We ran GGA-PBEsol on hexagonal ScCu2Al3 (P6/mmm, no. 191) and found that its unit cell volume is 92.71 Å³, its number of atoms in the cell is 6 and its volume per atom is 15.45 Å³.
We ran GGA-PBEsol on tetragonal Ba3Zr2S7 (I4/mmm, no. 139) and found that its unit cell volume is 627.4 Å³ and its number of formula units Z is 2.
When tetragonal Cu2CdWO4 (I4mm, no. 107) is calculated with SevenNet-0 (machine-learned potential), the unit cell volume is 279.3 Å³, the number of formula units Z is 2 and the volume per atom is 17.45 Å³.
We ran GGA-PBEsol on KNaMg2As2 (P4mm) and found that its unit cell volume (6 atoms) is 148.1 Å³ and its volume per atom is 24.68 Å³.
When LiBiTi2O6 (R3) is calculated with r²SCAN, the unit cell volume (hexagonal axes, 30 atoms) is 343.4 Å³.
When tetragonal NiAu8 (I4/mmm, no. 139) is calculated with GGA-PBEsol, the unit cell volume is 293.4 Å³ and the number of atoms in the cell is 18.
When rhombohedral KTl (R32, no. 155) is calculated with r²SCAN, the unit cell volume (hexagonal axes, Z = 33) is 2926 Å³ and the volume per atom is 44.34 Å³.
We ran r²SCAN on monoclinic Sr3ZrO5 (C2, no. 5) and found that its unit cell volume (144 atoms) is 2321 Å³ and its volume per atom is 16.12 Å³.
We ran r²SCAN+D3(BJ) on monoclinic C4H10Se (P2_1, no. 4) and found that its unit cell volume is 280.1 Å³ and its number of atoms in the cell is 30.
We ran GGA-PBEsol on orthorhombic SrPtSn2 (Cmcm, no. 63) and found that its unit cell volume is 411.7 Å³, its number of atoms in the cell is 16 and its volume per atom is 25.73 Å³.
When tetragonal NbRu2Mo (P4mm, no. 99) is calculated with GGA-PBE, the unit cell volume is 62.78 Å³ and the number of formula units Z is 1.
When rhombohedral InBNSb (R3m, no. 160) is calculated with PET-OMat-S (machine-learned potential), the unit cell volume (hexagonal axes) is 212.9 Å³, the number of formula units Z is 3 and the volume per atom is 17.74 Å³.